Simulation summary

FrGaSe2 (C2/c)
functional: r²SCAN+rVV10
distance to the convex hull: 0.0 meV per atom
ρ: 5.44 g cm⁻³
formation enthalpy with spin-orbit coupling: -1.131 eV per atom

Ba2ZnGe3 (Fmmm)
functional: r2SCAN
4p orbital population per Ge atom (occupied states): 3.5
occupied Ge 4p band centre relative to E_F: -2.79 eV

Sc3Mo (Pnma)
functional: r2SCAN
450 nm reflectance: 60 %
550 nm reflectance: 62 %
633 nm reflectance: 59 %
650 nm reflectance: 59 %

NaHoCr2O8 (I-4m2)
functional: r2SCAN
nearest-neighbour Cr–O distance: 1.64 angstrom
nearest-neighbour Ho–O distance: 2.30 angstrom
nearest-neighbour Na–O distance: 2.35 angstrom

FePt3 (Pmmn)
functional: r2SCAN
elastic shear modulus: 67.0 GPa
Young's modulus: 184 GPa
Poisson ratio (ν): 0.37
ρ: 18.1 g cm⁻³
bulk modulus B: 243 GPa
elastic anisotropy (universal index): 0.35
experimental value: FePt3 (isoferroplatinum, Pm-3m): density = 18.42 g/cm³ (calculated from X-ray cell)

Hf4O4TeS3 (Amm2)
functional: SevenNet-0+D3(BJ) (machine-learned potential)
Hill-averaged shear modulus G_H: 37.40 GPa
polycrystalline Young's modulus (Hill): 93.56 GPa
highest Γ-point phonon frequency of the simulation cell: 691.2 cm^-1
relative energy vs. the I4mm ordering with 57% heteroatomic pairs: -3.706 meV per atom
isotropic Poisson ratio (VRH): 0.251

BaBi2Mo4O16 (C2/c)
functional: HSE06
calculated band gap: 4.05 eV

rutile stannic oxide (P4_2/mnm), complex of an O-site vacancy and Ta substituting for Sn
functional: HSE06
transition level (+1/+3) above E_v: 2.26 eV
transition level (+1/+3) below E_c: 0.58 eV

monolayer MoTeS stacked on monolayer W0.25Mo0.75Te2
functional: r²SCAN+rVV10 with HSE06 band edges
remark: this method failed a lab check: barrier for holes
valence band offset of W0.25Mo0.75Te2 with respect to MoTeS: 1.08 eV

TiPtCu2Zn (P2_1/m)
functional: r2SCAN
magnitude of C_Q(Zn): 5.59 MHz
highest NQR transition frequency for Zn: 1.66 MHz

LaSbSe (Imm2)
functional: r²SCAN+rVV10
principal EFG component V_zz at the La site: 1.33 ×10²¹ V/m²
EFG asymmetry parameter η at the La site: 0.02
magnitude of C_Q(La): 6.62 MHz
highest NQR transition frequency for La: 1.42 MHz
principal EFG component V_zz at the Se site: -4.88 ×10²¹ V/m²
EFG asymmetry parameter η at the Se site: 0.01

hexagonal LaZn5(10-10) deposited on tetragonal Cu2CdSnS4(001)
functional: r²SCAN+rVV10
remark: this method failed a lab check: work of separation
W_sep: 1.89 J m⁻²

anosovite-type Ta3N5(110) deposited on hexagonal AgCoO2(0001)
functional: r²SCAN+rVV10
W_sep: 1.23 J m⁻²
shortest nearest-neighbor distance across the interface: 2.04 angstrom
interfacial dipole shift: -0.30 eV

HfSeTe (P3m1)
functional: rVV10
average DOS within approximately ±0.2 eV of the Fermi level: 0.185 states/eV per atom
⟨v_F⟩: 3.232 10⁵ m/s

Sc2Hf3Co2 (C2/m)
functional: r2SCAN
magnetic moment per atom: 0.00 μ_B/atom

Na2Ca3HfO6 (C2/m)
functional: HSE06
calculated min. direct gap: 5.91 eV
calculated band gap including spin-orbit coupling: 5.64 eV
calculated E_g^dir (with SOC): 5.90 eV

Sr3Sc2Au2O5Se2 (I4/mmm)
functional: MACE-MPA-0 (machine-learned potential)
lowest zone-centre optic mode frequency (negative when imaginary): -69.40 cm^-1

Zr6PdAu5 (C2/m)
functional: r2SCAN
magnetic moment per atom: 0.00 μ_B/atom

Rh2Sn3 (P6_3/mmc)
functional: r2SCAN
formation energy: -0.40 eV per atom

kesterite silver zinc tin sulfide, Sb substituting for Sn
functional: r²SCAN with HSE06 band edges
zero-phonon line (ZPL) for hole capture at q = 0: 1.02 eV
E_rel (h⁺ capture at q = 0): 0.35 eV
average vibrational quantum for hole capture by a center of charge 0: 30 meV
HR factor S, lower limit (h⁺ capture, charge state 0): 11.7
ΔE_b (classical, nonradiative hole capture, q = 0): 0.31 eV
luminescence peak if a centre of charge 0 captures a hole radiatively: 0.67 eV

Sr2Si2Se5 (P2_1/c), Si-site vacancy, on the 4e position, fractional coordinates 0.49, 0.02, 0.69
functional: r²SCAN+rVV10 with HSE06 band edges
remark: further charges may be stable
transition level (0/+2) above E_v: 0.66 eV
transition level (0/+2) below E_c: 2.19 eV
acceptor level (-1/0) above E_v: 1.65 eV
acceptor level (-1/0) below E_c: 1.20 eV
double acceptor level (-2/-1) above E_v: 1.74 eV
double acceptor level (-2/-1) below E_c: 1.11 eV

α-PbO2-type GeO2 (Pbcn), holes
functional: HSE06 with spin–orbit coupling
600 K Seebeck coefficient when doped to 1e+18 carriers per cubic centimeter: 780 μV/K
600 K Seebeck coefficient when doped to 1e+19 carriers per cubic centimeter: 582 μV/K
600 K Seebeck coefficient when doped to 1e+20 carriers per cubic centimeter: 386 μV/K
600 K Seebeck coefficient when doped to 1e+21 carriers per cubic centimeter: 212 μV/K

Ca3Mg2Cu2P4 (P-3m1)
functional: HSE06
calculated band gap: 0.96 eV

TlBiTe2 (thallium bismuth telluride) (R-3m), Tl antisite on the Bi site
functional: r²SCAN+rVV10 with HSE06 band edges
remark: further charges may be stable
acceptor level (-1/0) above E_v: 0.06 eV
acceptor level (-1/0) below E_c: 0.61 eV
double acceptor level (-2/-1) above E_v: 0.06 eV
double acceptor level (-2/-1) below E_c: 0.61 eV